DFT results

| Compound | Symmetry | Case | Functional | Remark | Result |
|---|---|---|---|---|---|
| rhombohedral lanthanum bismuth iron oxide (LaBiFe₂O₆) | R32 | - | PBEsol+SOC | - | density of states within about 0.4 eV of the Fermi level 0.588 states/eV per atom; largest spin moment on one atom 3.218 μB; largest orbital moment on one atom, in size 0.063 μB |
| tetragonal scandium vanadium cobalt boride (Sc₂VCo₅B₂) | P4/mbm | - | r2SCAN meta-GGA | - | density 6.80 g/cm³ |
| TiIr4Al5 | P4/mmm | - | r2SCAN meta-GGA | - | bulk modulus 198 GPa |
| trigonal ScNiIO₆ | P-31c | - | r2SCAN meta-GGA | - | energy above hull 96 meV/atom; cohesive energy 4.41 eV/atom; density 5.34 g/cm³; formation energy with spin-orbit coupling -1.402 eV/atom |
| rhombohedral palladium niobium sulfide (PdNb₃S₆) | R-3 | - | r2SCAN meta-GGA | - | states at the Fermi level 0.73 per eV per atom |
| RbScHBP2O9 | P-1 | - | r2SCAN meta-GGA | - | hole mass (at 4° from a) 5.0 m_e; hole mass (at 5° from [01−1]) 7.0 m_e; hole mass (at 9° from [011]) 48 m_e |
| tetragonal strontium titanium ruthenium phosphide (SrTiRuP₂) | I-4m2 | - | r2SCAN meta-GGA | - | elastic constant (C11) 133 GPa; elastic constant (C12) 95.6 GPa; elastic constant (C13) 63.9 GPa; elastic constant (C33) 103 GPa; elastic constant (C44) 30.2 GPa; elastic constant (C66) 45.6 GPa |
| tetragonal Fe-Ni compound FeNi₅ | P4/mmm | - | HSEsol | - | density of states within about 0.2 eV of the Fermi level 0.431 states/eV per atom; spin polarisation near the Fermi level -53.51 %; largest spin moment on one atom 3.147 μB |
| monoclinic Ta₄CN | C2/m | - | r2SCAN meta-GGA | - | magnetic moment 0.00 μB per atom |
| tetragonal lanthanum europium sulfide (La₂EuS₄) | I-42d | at T = 600 K | r2SCAN meta-GGA | - | median free path (heat carriers) 16 nm; median speed (heat carriers) 2.3 km/s; median lifetime (heat carriers) 6.9 ps |
| monoclinic tantalum molybdenum vanadium carbide (Ta₄MoVC₆) | C2/m | - | r2SCAN meta-GGA | - | shortest distance between two atoms 2.157 Å |
| monoclinic lithium copper cobalt oxide (LiCuCo₃O₈) | C2/m | - | r2SCAN+U | One compound that might be among its lowest competing phases, Cu5Co19O32 (structure by analogy, space group R3m, with 56 atoms in its primitive cell), went uncalculated, so the energy above the hull may be too low | energy above hull 137 meV/atom |
| rhombohedral scandium indium aluminum nitride (Sc₂In₂AlN₅) | R-3m | external pressure of 1.5 GPa | PET-OMat-S+D3(BJ) (machine-learned potential) | - | mean lattice thermal conductivity at 300 K 9.284 W/(m K); lattice thermal conductivity across the c axis at 300 K 9.971 W/(m K); lattice thermal conductivity along the c axis at 300 K 7.911 W/(m K); mean lattice thermal conductivity at 300 K with a single isotope of each element 9.292 W/(m K) |
| orthorhombic barium actinium manganese sulfide (BaAcMnS₄) | Cmcm | - | r2SCAN meta-GGA | - | quadrupole coupling size (Mn) 15.5 MHz; highest NQR line (Mn) 4.66 MHz; field gradient Vzz (Ac) -14.5 ×10²¹ V/m²; field gradient's asymmetry (Ac) 0.13 |
| orthorhombic lithium magnesium rhenium nitride (LiMg₂ReN₄) | Pmn2₁ | - | r2SCAN meta-GGA | - | mean phonon frequency (Li) 347 cm-1; mean phonon frequency (Mg) 317 cm-1; mean phonon frequency (Re) 207 cm-1; mean phonon frequency (N) 556 cm-1 |
| triclinic C₁₈H₃₀O₂ | P-1 | - | r2SCAN+rVV10 | - | bulk modulus 12 GPa |
| hexagonal yttrium zinc carbide (Y₂ZnC) | P6₃/mmc | - | r2SCAN meta-GGA | - | formation energy -0.32 eV per atom |
| orthorhombic strontium copper germanide (Sr₃Cu₄Ge₄) | Immm | - | r2SCAN meta-GGA | - | least Grüneisen parameter of a zone-centre line above 50 cm⁻¹ 0.77; highest zone-centre line's Grüneisen parameter 1.98; highest zone-centre line's slope with pressure 6.48 cm⁻¹ per GPa; highest vibration at Γ, without the longitudinal shift 219 cm⁻¹; highest Raman-active line's slope with pressure 5.88 cm⁻¹ per GPa; bulk modulus under hydrostatic pressure 67 GPa |
| tetragonal ordered MgTe₀.₈S₀.₂ | I-4m2 | holes | r2SCAN+SOC | - | Seebeck coefficient at 600 K (doping 1e+18 per cm³) 631 μV/K; Seebeck coefficient at 600 K (doping 1e+19 per cm³) 434 μV/K; Seebeck coefficient at 600 K (doping 1e+20 per cm³) 252 μV/K; Seebeck coefficient at 600 K (doping 1e+21 per cm³) 109 μV/K |
| trigonal calcium magnesium arsenide (CaMg₂As₂) | P-3m1 | neutral V_{Ca} defect, Ca-rich chemical potentials | r2SCAN meta-GGA | - | unrelaxed formation energy 5.36 eV; change of net moment 0.0 μB |
| orthorhombic cesium rubidium thallium antimonide (CsRbTlSb) | Imm2 | - | r2SCAN+rVV10 | - | mean Bader charge (Cs) 0.67 e; mean Bader charge (Rb) 0.73 e; mean Bader charge (Tl) -0.25 e; mean Bader charge (Sb) -1.14 e |
| KZnAs | P63/mmc | - | an optimally tuned hybrid (PBE-based, with a spin-orbit correction) | - | theoretical excess of the least direct gap over the band gap, by the optimally tuned hybrid 0.00 eV |
| Bi2YS4Cl | C2/m | - | DFT (PBEsol) | - | hole mass (harmonic mean over directions) 0.724 m_e; shear modulus (Hill average) 29.41 GPa; Young's modulus (Hill average) 74.55 GPa; Poisson's ratio (Hill average) 0.267; longitudinal speed of sound in a polycrystal 3.955 km/s |
| tetragonal silver magnesium indium fluoride (AgMgInF₆) | P4₂nm | conduction-band electrons | r2SCAN+SOC | - | Seebeck coefficient at 600 K (doping 1e+18 per cm³) -500 μV/K; Seebeck coefficient at 600 K (doping 1e+19 per cm³) -304 μV/K; Seebeck coefficient at 600 K (doping 1e+20 per cm³) -129 μV/K |